Computed values

With GFN1-xTB (tight binding), we obtain for GeSi₂N₄ [Pm, No. 6] (+1% biaxial strain in the (001) plane) a theoretical smallest valence-to-conduction band gap at the same k-point of 4.102 eV.
With r²SCAN, we obtain for MgTaC₂ [R-3m, No. 166] a theoretical density of 8.23 g/cm³, a cohesive energy per atom of 6.22 eV atom⁻¹ and a density of states at the Fermi level of 0.353 per eV per atom.
With r2SCAN+rVV10, we obtain for Tl3VO4 [P63] a net magnetic moment μ of 0.00 μB/atom.
Calculations on AgMgF₅ [Imma, No. 74] with r²SCAN yield a theoretical density of 3.42 g/cm³, a formation energy ΔEcp relative to the most competing phases of 50 meV per atom and a cohesive energy per atom of 3.54 eV atom⁻¹.